In2O3 in C2/m / PET-MAD-S 1.6 (machine-learned potential) / conventional cell volume (20 atoms): 263.4 Å³
Rb2S3 in Cmc2_1 / PET-MAD-S 1.6 (machine-learned potential) / volume of the conventional unit cell (Z = 4): 611.4 Å³ / volume per atom: 30.57 Å³
Hg4Mg2Se5Te in P3m1 / vdW-DF / cell volume V (12 atoms): 375.6 Å³
HRhSe2 in Pmn21 / rVV10 / unit cell volume: 151.5 Å³ / number of formula units Z: 2
SnRu3La2 in R-3m / PBEsol / unit cell volume (hexagonal axes): 354.1 Å³ / number of formula units Z: 3 / volume per atom: 19.67 Å³
galena (PbS) in Fm-3m / PBE / conventional cell volume (Z = 4): 220.2 Å³ / volume per atom: 27.53 Å³
CuCaAs in P-6m2 / r2SCAN / volume of the unit cell (3 atoms): 60.42 Å³ / volume per atom: 20.14 Å³
InScGa2N4 in R3m / PBE / volume of the conventional unit cell (hexagonal axes): 264.3 Å³ / number of formula units Z: 3 / volume per atom: 11.01 Å³
2H AlCu3 martensite / PET-MAD-S 1.6 (machine-learned potential) / unit cell volume: 96.24 Å³ / number of formula units Z: 2
Ag2LiCl3 in I4/mmm / PBEsol / volume of the conventional unit cell (Z = 2): 232.8 Å³
Sn in Pm-3m / PBE+D3 / unit cell volume (1 atom): 29.56 Å³
AlGa2InAs4 in Pmm2 / PET-OMAD-S (machine-learned potential) / volume of the conventional unit cell (8 atoms): 192.6 Å³
In2Ir in C2/m / HSE06 / cell volume V: 239.3 Å³ / number of atoms in the cell: 12 / volume per atom: 19.94 Å³
Ga2CuLiTe4 in I-4 / r2SCAN+rVV10 / volume of the unit cell: 447.4 Å³ / number of atoms in the cell: 16 / volume per atom: 27.96 Å³
In15Pb8SbO40 in Cm / r2SCAN / volume of the unit cell (Z = 2): 1932 Å³
Al2Cu2CoTi in Amm2 / PBE / volume of the conventional unit cell: 159.6 Å³ / number of formula units Z: 2 / volume per atom: 13.30 Å³
Zr4ZnCdN in P-1 / r2SCAN / cell volume (14 atoms): 260.9 Å³
CrNiO3 in R32 / r2SCAN+U / volume of the conventional unit cell (hexagonal axes, Z = 6): 285.6 Å³ / volume per atom: 9.520 Å³
MoBaSbO6 in P312 / r2SCAN / cell volume (9 atoms): 140.8 Å³ / volume per atom: 15.65 Å³
CuCrSnSe4 in Imma / r2SCAN+rVV10 / unit cell volume: 609.8 Å³ / number of formula units Z: 4
TiHfO4 in P6_3 / PBEsol / volume of the unit cell (12 atoms): 322.7 Å³ / volume per atom: 26.89 Å³
Ga2CuPSe2 in I-4m2 / Hartree-Fock / cell volume V (Z = 2): 283.7 Å³
GdH2Cl in R-3m / r2SCAN+rVV10 / unit cell volume (hexagonal axes, Z = 6): 355.9 Å³
AlGaP2 in P-4m2 / MACE-MPA-0 (machine-learned potential) / volume of the unit cell: 83.28 Å³ / number of formula units Z: 1
GaAlB2N4 in Amm2 / PBEsol / unit cell volume: 131.4 Å³ / number of formula units Z: 2
RuUSb2 in P4/nmm / r2SCAN (remark: doubtful) / unit cell volume: 183.6 Å³ / number of atoms in the cell: 8
Sn2MnHf in C2/m / r2SCAN / unit cell volume (Z = 4): 357.4 Å³ / volume per atom: 22.34 Å³
Ho2Ba3P4S16 in Pbcn / rev-vdW-DF2 / cell volume V: 2445 Å³ / number of formula units Z: 4
Hf2Nb2Si3 in C2/m / PET-MAD-S 1.6 (machine-learned potential) / unit cell volume (Z = 2): 247.5 Å³
LaVTaO6 in P312 / PBE / cell volume V (Z = 1): 122.4 Å³
ZnHg2S3 in Pc / r2SCAN+rVV10 / unit cell volume: 271.0 Å³ / number of formula units Z: 2
TiSn2S6 in P-31m / rev-vdW-DF2 / volume of the unit cell: 196.9 Å³ / number of formula units Z: 1